Simulation summary

Within HSEsol, tungsten tetrachloride in C2/m is found to have a total magnetic moment per formula unit of 0.00 μB. Within r2SCAN+rVV10, Eu3PbN in Pm-3m is found to have a total magnetization of 20.10 μB per formula unit. Within r2SCAN, KBa3Hf2TaO10 in P4/mmm is found to have a total magnetization of 0.00 μB per formula unit. Within PBEsol, Mo$_2$Rh$_4$CoNi in Ima2 (remark: another spin order may be lower) is found to have a magnetic moment of 0.56 μB per formula unit. Within r2SCAN+U, K$_3$CoO$_2$(O$_2$) in Pmmm (remark: the magnetic order is undecided) is found to have a net magnetic moment of 4.0 μB/formula unit. Within r2SCAN, CaHg$_8$ in I4/mmm is found to have a total spin moment of 0.00 μB/formula unit. Within r2SCAN+rVV10, NdThGeP in I4$_1$md (remark: 4f moments left out) is found to have a total spin moment per formula unit of 0.00 μB. Within r2SCAN+U, CoPtF$_6$ in P$\bar{3}$1c is found to have a total magnetic moment of 3.00 μB/formula unit.